DFT results

r2SCAN+rVV10 predicts that Zr3GeTe3 in R3m has a conventional cell volume (hexagonal axes) of 544.5 Å³, a number of formula units Z of 3 and a volume per atom of 25.93 Å³.
EAM (force field) predicts that Ti8CuNi2Pt in #139 has a conventional cell volume (Z = 2) of 379.3 Å³.
MACE-MPA-0 (machine-learned potential) predicts that Ta2O5 in #65 has a conventional cell volume (14 atoms) of 198.8 Å³.
DFT-PBEsol gives In4AlAs5 in #119 a conventional cell volume (20 atoms) of 541.6 Å³.
rev-vdW-DF2 predicts that Ge2SbAsTe5 in #156 has a conventional cell volume of 259.1 Å³ and a number of atoms in the cell of 9.
DFT-PBE predicts that Al3Cu in I4/mmm has a conventional cell volume of 121.6 Å³ and a number of formula units Z of 2.
PET-OMat-S (machine-learned potential) gives Ga2AlBSb4 in P3m1 a conventional cell volume of 216.7 Å³ and a number of formula units Z of 1.
DFT-r2SCAN predicts that BaAgAl2 in #12 has a conventional cell volume of 216.6 Å³ and a number of atoms in the cell of 8.